Computed values

## Hf$_2$PbSr$_2$O$_7$ (No. 139)
HSE06 results
calculated smallest valence-to-conduction band separation at the same k-point: 4.68 eV

## PI$_5$Cl$_3$ (No. 2)
HSE06 results
calculated smallest valence-to-conduction band separation at the same k-point: 2.19 eV